PrAsS (Pnma, No. 62) / r2SCAN meta-GGA / energy above the ground-state hull 0.0 meV atom⁻¹ / electronic DOS g(E<sub>F</sub>) 0.004 per eV per atom / γ<sub>band</sub> 0.024 mJ/(mol K²) / density 5.89 g/cc
Sr-Ni-In compound SrNiIn<sub>3</sub> (Pnma, No. 62) / r2SCAN meta-GGA / energy above the ground-state hull 66 meV atom⁻¹ / E<sub>coh</sub> per atom 3.12 eV/atom / electronic DOS g(E<sub>F</sub>) 0.38 per eV per atom / γ<sub>band</sub> 4.55 mJ/(mol K²) / density 6.92 g/cc
Ca2Pd2Al (Fdd2) / r2SCAN meta-GGA / energy above the ground-state hull 15 meV atom⁻¹ / E<sub>coh</sub> per atom 3.96 eV/atom / electronic DOS g(E<sub>F</sub>) 0.45 per eV per atom / γ<sub>band</sub> 5.30 mJ/(mol K²) / density 4.84 g/cc
AgAu<sub>7</sub>Ga<sub>2</sub>Sb<sub>2</sub> (silver gold gallium antimonide) (I4/mmm, No. 139) / r2SCAN meta-GGA / energy above the ground-state hull 68 meV atom⁻¹ / E<sub>coh</sub> per atom 3.18 eV/atom / electronic DOS g(E<sub>F</sub>) 0.40 per eV per atom / γ<sub>band</sub> 11.3 mJ/(mol K²) / density 12.2 g/cc / formation energy E<sub>f</sub> calculated with spin–orbit coupling (SOC) -0.053 eV/atom
Rh (rhodium metal) (Cmcm, No. 63) / r2SCAN meta-GGA / energy above the ground-state hull 107 meV atom⁻¹ / E<sub>coh</sub> per atom 5.33 eV/atom / electronic DOS g(E<sub>F</sub>) 1.47 per eV per atom / γ<sub>band</sub> 3.46 mJ/(mol K²) / density 12.29 g/cc [measured: Rh (Fm-3m): cohesive energy 5.76 eV per atom (heat of sublimation); Rh (cubic, Fm-3m): density 12.4 g/cm³; Rh (fcc, Fm-3m): Sommerfeld coefficient 4.9 mJ/(mol K²)]
Ni-Al compound Ni<sub>3</sub>Al<sub>2</sub> (Fdd2, No. 43) / r2SCAN meta-GGA / energy above the ground-state hull 72 meV atom⁻¹ / E<sub>coh</sub> per atom 4.74 eV/atom / electronic DOS g(E<sub>F</sub>) 0.51 per eV per atom / γ<sub>band</sub> 6.00 mJ/(mol K²) / density 6.62 g/cc
Ca-Mg-Au compound CaMg<sub>4</sub>Au<sub>2</sub> (P4<sub>2</sub>/mnm, No. 136) / r2SCAN meta-GGA / energy above the ground-state hull 19 meV atom⁻¹ / E<sub>coh</sub> per atom 2.78 eV/atom / electronic DOS g(E<sub>F</sub>) 0.38 per eV per atom / γ<sub>band</sub> 6.30 mJ/(mol K²) / density 5.75 g/cc / formation energy E<sub>f</sub> calculated with spin–orbit coupling (SOC) -0.537 eV/atom
Sr<sub>2</sub>Rh<sub>3</sub>ZnSb<sub>4</sub> (strontium rhodium zinc antimonide) (P-4m2, No. 115) / r2SCAN meta-GGA / energy above the ground-state hull 73 meV atom⁻¹ / E<sub>coh</sub> per atom 3.86 eV/atom / electronic DOS g(E<sub>F</sub>) 0.44 per eV per atom / γ<sub>band</sub> 10.4 mJ/(mol K²) / density 7.62 g/cc / formation energy E<sub>f</sub> calculated with spin–orbit coupling (SOC) -0.702 eV/atom